DFT results

Within r²SCAN, Na$_{3}$IrO$_{4}$ (space group Cmmm) is found to have a square root of the per-axis mean-square displacement (MSD) of Na at 0 K of 0.062 Å, a square root of the per-axis mean-square displacement (MSD) of Ir at 0 K of 0.026 Å and a square root of the per-axis mean-square displacement (MSD) of O at 0 K of 0.053 Å. Within r²SCAN, CVMo (space group P-3m1) ((4+4) SL) is found to have a volume of 11.7 Å³/atom. Holes in half-Heusler ScNiBi (space group F-43m) was studied in HSE06 with spin–orbit coupling, where its S at carrier concentration 1e+18 cm⁻³ and T = 300 K equals 186 μV K⁻¹, its S at carrier concentration 1e+19 cm⁻³ and T = 300 K equals 248 μV K⁻¹, its S at carrier concentration 1e+20 cm⁻³ and T = 300 K equals 94 μV K⁻¹ and its S at carrier concentration 1e+21 cm⁻³ and T = 300 K equals 23 μV K⁻¹. Within r²SCAN, Y$_{2}$PtSi$_{2}$ (space group C2/m) is found to have a bulk resistivity times mean free path along the axis where the product is largest of 29.4 ×10⁻¹⁶ Ω m² and a spin polarisation of the current of 18 %. Within DFT-LDA, V$_{4}$Ru$_{4}$Ni$_{5}$ (space group I4/m) is found to have a computed electronic band gap of 0.00 eV. Within HSE, C$_{2}$H$_{8}$N$_{4}$O$_{3}$ (space group P2$_{1}$/c) is found to have a computed electronic band gap of 6.93 eV. La$_{8}$Co$_{2}$Ir (space group C2/m) was studied in r²SCAN, where its volume equals 31.5 Å³/atom. BeIn$_{2}$S$_{4}$ (space group I-42m) (at 300 kelvin) was studied in r²SCAN, where its intragranular κ$_{lat}$ along the a axis (grain size 100 nm) equals 4.3 W m-1 K-1, its b-axis κ$_{ph}$ within one 100 nm crystallite equals 4.3 W m-1 K-1 and its c-axis κ$_{ph}$ within one 100 nm crystallite equals 4.1 W m-1 K-1. Sr2Ir4GaGe3 (space group P-4m2) was studied in r²SCAN, where its 4d-projected local density of states at the Fermi level per eV per strontium atom equals 0.30, its 5d-projected local density of states at the Fermi level per eV per iridium atom equals 0.38, its 4s-projected local density of states at the Fermi level per eV per gallium atom equals 0.070, its 4p-projected local density of states at the Fermi level per eV per gallium atom equals 0.34, its 4s-projected local density of states at the Fermi level per eV per germanium atom equals 0.061 and its 4p-projected local density of states at the Fermi level per eV per germanium atom equals 0.27. NaBC (space group P6$_{3}$/mmc) was studied in vdW-DF3-opt1, where its formation energy per atom equals -0.10 eV per atom. Within r²SCAN, a disordered solid solution of YSc$_{3}$Ir$_{7}$Ge$_{6}$ (space group Im-3m) is found to have a formation energy per atom of -0.93 eV per atom. Nb$_{4}$O$_{5}$(100) on top of Si$_{2}$N$_{2}$O(110) was studied in r²SCAN+rVV10, where its minimum distance across the interface d$_{min}$ equals 1.63 Å and its dipole potential step across the interface equals -0.314 eV. Within r²SCAN+rVV10, hexagonal YSi$_{2}$(10-10) on top of Cu$_{2}$ZnSnSe$_{4}$(100) is found to have a minimum distance across the interface d$_{min}$ of 2.24 Å and a dipole potential step across the interface of -0.13 eV. Pb2CdCl6 (space group Pnnm) was studied in r²SCAN+rVV10, where its average Bader volume of Pb equals 24.4 Å³, its average Bader volume of Cd equals 15.9 Å³ and its average Bader volume of Cl equals 33.3 Å³. Within r²SCAN, YRh$_{2}$P (space group Cmcm) is found to have a stiffness matrix element C$_{44}$ of 68.1 GPa, a stiffness matrix element C$_{55}$ of 108 GPa and a stiffness matrix element C$_{66}$ of 48.4 GPa. Within r²SCAN, SrRhOsO$_{6}$ (space group P312) is found to have an effective hole mass parallel to the ab plane of 15 m_e and a hole effective mass along c of 8.0 m_e.